TlOsOBr4 [C2/m] was studied in r2SCAN+rVV10, where its electric field gradient Vzz at Tl equals 5.11 ×10²¹ V/m², its electric field gradient Vzz at O equals 2.11 ×10²¹ V/m², its η of the EFG at O equals 0.35, its magnitude of the O quadrupole coupling constant equals 1.31 MHz and its highest pure quadrupole resonance frequency of oxygen equals 0.384 MHz.
Within r2SCAN+rVV10, CsKGeSeS2 [C2/m] is found to have an electric field gradient Vzz at Se of 40.2 ×10²¹ V/m² and a η of the EFG at Se of 0.14.
Within r²SCAN, V4Co2N [Fd-3m] is found to have an electric field gradient Vzz at Co of 0.45 ×10²¹ V/m², a η of the EFG at Co of 0.00, a magnitude of the Co quadrupole coupling constant of 4.57 MHz, a highest pure quadrupole resonance frequency of cobalt of 0.979 MHz and an electric field gradient Vzz at N of 0.02 ×10²¹ V/m².
Nd3CBr5 [P-1] was studied in r2SCAN+rVV10, where its electric field gradient Vzz at C equals -2.44 ×10²¹ V/m² and its η of the EFG at C equals 0.01.
Within r²SCAN, SrCeNi2Ge4 [Amm2] is found to have an electric field gradient Vzz at Sr of 1.77 ×10²¹ V/m², a η of the EFG at Sr of 0.86, a magnitude of the Sr quadrupole coupling constant of 13.0 MHz and a highest pure quadrupole resonance frequency of strontium of 2.04 MHz.
ordered Sr0.5Ca0.5Pt5 [Pmmm] was studied in r²SCAN, where its electric field gradient Vzz at Sr equals 6.83 ×10²¹ V/m², its η of the EFG at Sr equals 0.00, its magnitude of the Sr quadrupole coupling constant equals 50.4 MHz, its highest pure quadrupole resonance frequency of strontium equals 8.40 MHz, its electric field gradient Vzz at Ca equals 3.27 ×10²¹ V/m² and its η of the EFG at Ca equals 0.03.
La2ThSe5 [Pnma] was studied in r2SCAN+rVV10, where its electric field gradient Vzz at La equals 6.77 ×10²¹ V/m², its η of the EFG at La equals 0.54, its magnitude of the La quadrupole coupling constant equals 33.7 MHz, its highest pure quadrupole resonance frequency of lanthanum equals 7.01 MHz, its electric field gradient Vzz at Th equals 14.6 ×10²¹ V/m² and its η of the EFG at Th equals 0.38.
PbVWO6 [C2] was studied in r2SCAN+U, where its electric field gradient Vzz at Pb equals -7.76 ×10²¹ V/m², its η of the EFG at Pb equals 0.30, its electric field gradient Vzz at V equals 5.07 ×10²¹ V/m², its η of the EFG at V equals 0.25, its magnitude of the V quadrupole coupling constant equals 6.37 MHz and its highest pure quadrupole resonance frequency of vanadium equals 1.36 MHz.
Sr2Rh2Ir [Immm] was studied in r²SCAN, where its electric field gradient Vzz at Sr equals -6.88 ×10²¹ V/m², its η of the EFG at Sr equals 0.27, its magnitude of the Sr quadrupole coupling constant equals 50.8 MHz, its highest pure quadrupole resonance frequency of strontium equals 8.41 MHz and its electric field gradient Vzz at Rh equals -4.34 ×10²¹ V/m².
Within r2SCAN+rVV10, Hg2PBrCl [C2/m] is found to have an electric field gradient Vzz at Cl of 13.8 ×10²¹ V/m², a η of the EFG at Cl of 0.11, a magnitude of the Cl quadrupole coupling constant of 27.2 MHz and a highest pure quadrupole resonance frequency of chlorine of 13.6 MHz.
ZnInGaS4 [I-4] was studied in r²SCAN, where its electric field gradient Vzz at S equals -9.70 ×10²¹ V/m², its η of the EFG at S equals 0.39, its magnitude of the S quadrupole coupling constant equals 16.3 MHz and its highest pure quadrupole resonance frequency of sulfur equals 8.34 MHz.
BaAgP [P63/mmc] was studied in r2SCAN+rVV10, where its electric field gradient Vzz at Ba equals -3.39 ×10²¹ V/m², its η of the EFG at Ba equals 0.00, its magnitude of the Ba quadrupole coupling constant equals 19.4 MHz, its highest pure quadrupole resonance frequency of barium equals 9.68 MHz, its electric field gradient Vzz at Ag equals 23.5 ×10²¹ V/m² and its η of the EFG at Ag equals 0.00.
Ti3NiGa2C [Fd-3m] was studied in r²SCAN, where its electric field gradient Vzz at Ti equals -6.01 ×10²¹ V/m², its η of the EFG at Ti equals 0.32, its magnitude of the Ti quadrupole coupling constant equals 35.9 MHz, its highest pure quadrupole resonance frequency of titanium equals 7.61 MHz, its electric field gradient Vzz at Ni equals -1.62 ×10²¹ V/m² and its η of the EFG at Ni equals 0.00.
C13H13N [P21] was studied in r2SCAN+rVV10, where its electric field gradient Vzz at N equals -9.13 ×10²¹ V/m², its η of the EFG at N equals 0.19, its magnitude of the N quadrupole coupling constant equals 4.51 MHz and its highest pure quadrupole resonance frequency of nitrogen equals 3.60 MHz.
Mg7In2Ga [P3m1] was studied in r²SCAN, where its electric field gradient Vzz at Ga equals -0.46 ×10²¹ V/m², its η of the EFG at Ga equals 0.00, its magnitude of the Ga quadrupole coupling constant equals 1.91 MHz and its highest pure quadrupole resonance frequency of gallium equals 0.954 MHz.
SrPtSn2 [Cmcm] was studied in r²SCAN, where its electric field gradient Vzz at Sr equals 3.04 ×10²¹ V/m², its η of the EFG at Sr equals 0.24, its magnitude of the Sr quadrupole coupling constant equals 22.4 MHz and its highest pure quadrupole resonance frequency of strontium equals 3.71 MHz.
Sr3CoRuO6 [C2/c] was studied in r2SCAN+U, where its electric field gradient Vzz at Co equals -5.56 ×10²¹ V/m², its η of the EFG at Co equals 0.78, its magnitude of the Co quadrupole coupling constant equals 56.5 MHz, its highest pure quadrupole resonance frequency of cobalt equals 11.3 MHz, its electric field gradient Vzz at Ru equals 12.1 ×10²¹ V/m² and its η of the EFG at Ru equals 0.18.
La2AgIn8 [P4/mmm] was studied in r²SCAN, where its electric field gradient Vzz at La equals 0.00 ×10²¹ V/m², its electric field gradient Vzz at Ag equals -0.55 ×10²¹ V/m² and its η of the EFG at Ag equals 0.00.
Within r2SCAN+rVV10, trisodium bismuthide [P-3c1] is found to have an electric field gradient Vzz at Bi of 6.29 ×10²¹ V/m², a η of the EFG at Bi of 0.11, a magnitude of the Bi quadrupole coupling constant of 64.2 MHz and a highest pure quadrupole resonance frequency of bismuth of 10.7 MHz.
LaCuAuGa2 [Imm2] was studied in r²SCAN, where its electric field gradient Vzz at La equals 4.16 ×10²¹ V/m², its η of the EFG at La equals 0.59, its magnitude of the La quadrupole coupling constant equals 20.7 MHz, its highest pure quadrupole resonance frequency of lanthanum equals 4.27 MHz and its electric field gradient Vzz at Cu equals 0.51 ×10²¹ V/m².
C6H2Cl4InN2S4 [Cmcm] was studied in r2SCAN+rVV10, where its electric field gradient Vzz at In equals -9.32 ×10²¹ V/m², its η of the EFG at In equals 0.73, its magnitude of the In quadrupole coupling constant equals 174 MHz, its highest pure quadrupole resonance frequency of indium equals 27.7 MHz, its electric field gradient Vzz at N equals 6.42 ×10²¹ V/m² and its η of the EFG at N equals 0.48.
Within r²SCAN, CrAsTe [P213] is found to have an electric field gradient Vzz at Cr of -0.196 ×10²¹ V/m², a η of the EFG at Cr of 0.00, a magnitude of the Cr quadrupole coupling constant of 0.712 MHz, a highest pure quadrupole resonance frequency of chromium of 0.356 MHz, an electric field gradient Vzz at As of 29.0 ×10²¹ V/m² and a η of the EFG at As of 0.00.
Within r2SCAN+rVV10, AgCrP2Se6 [C2] is found to have an electric field gradient Vzz at Ag of -1.37 ×10²¹ V/m², a η of the EFG at Ag of 0.47, an electric field gradient Vzz at Cr of -0.22 ×10²¹ V/m², a η of the EFG at Cr of 0.17, a magnitude of the Cr quadrupole coupling constant of 0.780 MHz and a highest pure quadrupole resonance frequency of chromium of 0.392 MHz.
Within r²SCAN, NaCeSiS4 [P21/m] is found to have an electric field gradient Vzz at Na of 0.37 ×10²¹ V/m², a η of the EFG at Na of 0.90, a magnitude of the Na quadrupole coupling constant of 0.928 MHz, a highest pure quadrupole resonance frequency of sodium of 0.523 MHz, an electric field gradient Vzz at Si of -1.11 ×10²¹ V/m² and a η of the EFG at Si of 0.27.